Calculated properties

a-Al2O3 covered by crystalline Nb3TiN4, with 7 O/nm² at the interface / r²SCAN with HSE06 band edges (remark: a learned potential made the glass; doubtful) / hole barrier: 2.513 eV
a-HfO2 covered by Ru3La / r²SCAN with HSE06 band edges (remark: a learned potential made the glass; doubtful) / hole barrier: 4.37 eV
a-Hf0.9Sc0.1O1.67N0.19/GaN interface / r²SCAN with hybrid band edges (remark: a learned potential made the glass) / hole barrier: 0.54 eV